Simulation summary

Ca(BF$_4$)Br [#160] by r2SCAN => total magnetic moment 0.00 μB/formula unit
TiV3 [P4/nmm] by r2SCAN => total magnetic moment 0.00 μB/formula unit
double perovskite strontium yttrium ruthenate by HSE06 => total magnetic moment 0.00 μB/formula unit
Fe$_2$VSe$_4$ (iron vanadium selenide) [#12] by rev-vdW-DF2 (remark: other calculations of this phase find no net moment) => total magnetic moment 6.15 μB/formula unit
U3Si2C2 [I4/mmm] by HISS => total magnetic moment 5.56 μB/formula unit
K$_5$Ti$_3$O$_8$ (potassium titanium oxide) [#2] by r2SCAN+U => total magnetic moment 0.00 μB/formula unit
Fe-Co compound FeCo$_2$ [#139] by r2SCAN => total magnetic moment 6.56 μB/formula unit
LiNi$_2$FeO$_4$ (lithium nickel iron oxide) [#123] by r2SCAN+U => total magnetic moment 0.00 μB/formula unit
Cr-Ir compound CrIr$_3$ [#10] by optB88-vdW (remark: not the ground state) => total magnetic moment 0.00 μB/formula unit
TiSnO$_4$ (titanium tin oxide) [#51] by r2SCAN+U => total magnetic moment 0.00 μB/formula unit
Y3C5 [Cmmm] by r2SCAN => total magnetic moment 0.00 μB/formula unit
InCrO$_3$ (indium chromium oxide) [#161] by r2SCAN => total magnetic moment 0.00 μB/formula unit
D022 VPt$_3$ by r2SCAN => total magnetic moment 0.00 μB/formula unit
Ti-V-Co-Sn compound Ti$_3$VCo$_8$Sn$_4$ [#221] by PBEsol (remark: doubtful: the smearing may have much effect on the result; another spin order may be lower) => total magnetic moment 8.81 μB/formula unit
CuBeP (copper beryllium phosphide) [#129] by r2SCAN => total magnetic moment 0.00 μB/formula unit
VCrB$_2$ (vanadium chromium boride) [#11] by r2SCAN => total magnetic moment 0.00 μB/formula unit
CuCdZnO$_3$ (copper cadmium zinc oxide) [#164] by vdW-DF2 (remark: another spin order may be lower) => total magnetic moment 1.00 μB/formula unit
SmPt2Ge2 [P4/nmm] by r2SCAN (remark: 4f moments left out) => total magnetic moment 0.00 μB/formula unit
LiMgGaF$_6$ (lithium magnesium gallium fluoride) [#102] by r2SCAN+rVV10 => total magnetic moment 0.00 μB/formula unit
Mn7Ni3 [C2/m] by PBEsol (remark: not the ground state; doubtful) => total magnetic moment 3.69 μB/formula unit
Co$_4$V$_2$Si$_3$Ge [#38] by r2SCAN (remark: another spin order may be lower) => total magnetic moment 5.42 μB/formula unit
Ca$_3$Ga$_2$P$_4$ (calcium gallium phosphide) [#15] by r2SCAN => total magnetic moment 0.00 μB/formula unit
ZnAu$_2$GeO$_4$ [#122] by HSE06 => total magnetic moment 0.00 μB/formula unit
CoNi$_2$Sn$_2$S$_2$ (cobalt nickel tin sulfide) [#12] by PBE => total magnetic moment 1.03 μB/formula unit